Compound & Symmetry & System & Functional & Frequency ω at which the normalized cumulative κL reaches 50% [1/cm] & Frequency ω at which the normalized cumulative κL reaches 90% [1/cm] \\
\hline
BaCuMgF7 & No. 14 & at a temperature of 300 K & r2SCAN & 44 & 140 \\
La4VOSe6 & No. 186 & at a temperature of 300 K & r2SCAN & 45 & 132 \\
LiSr2Fe2N3 & No. 15 & at a temperature of 300 K & r2SCAN & 69 & 159 \\
In4SnSe8 & No. 160 & at a temperature of 600 K & r²SCAN+rVV10 & 22 & 67 \\
MgNiTi2O6 & No. 146 & at a temperature of 600 K & r²SCAN+U & 86 & 216 \\
Ag2CuFeO4 & No. 10 & at a temperature of 300 K & r²SCAN+U & 69 & 205 \\
SrGaAs & No. 62 & at a temperature of 300 K & r²SCAN+rVV10 & 51 & 123 \\
LBO (LiB3O5) & Pna21 & at 600 K & r2SCAN & 78 & 589 \\
SiP2O7 & No. 14 & at a temperature of 600 K & r2SCAN & 118 & 381 \\
RbIn3S5 & P2/m & at 300 K & r²SCAN+rVV10 & 53 & 211 \\
spinel ZnCr2S4 & No. 227 & at a temperature of 300 K & r2SCAN & 58 & 153 \\
Sr2CoTaO6 & No. 225 & at a temperature of 300 K & r²SCAN+U & 121 & 358 \\
KEu2I5 & P21/c & at 300 K & r²SCAN+rVV10 & 18 & 56 \\
Ga2Se2S & No. 109 & at a temperature of 300 K & r²SCAN+rVV10 & 29 & 137 \\
Zn2SiTe4 & No. 121 & at a temperature of 300 K & r²SCAN+rVV10 & 32 & 66 \\
Zn2TiO4 & Fd-3m & at 600 K & r2SCAN & 62 & 225 \\
alpha-B & R-3m & at 300 K & r2SCAN & 174 & 369 \\
ZnV3O8 & Iba2 & at 300 K & r²SCAN+U & 50 & 175 \\
ZnFeAlO4 & No. 74 & at a temperature of 300 K & r²SCAN+U & 78 & 220 \\
GdBi2O4Cl & No. 123 & at a temperature of 300 K & r2SCAN & 60 & 303 \\
Y2MgMnO6 & No. 14 & at a temperature of 300 K & r²SCAN+U & 71 & 193 \\
perovskite TmVO3 & - & at a temperature of 300 K & r²SCAN+U & 60 & 273 \\
Mg3MnTe4 & No. 31 & at a temperature of 300 K & r²SCAN+rVV10 & 30 & 65 \\
CoSbS & No. 61 & at a temperature of 300 K & r2SCAN & 67 & 132 \\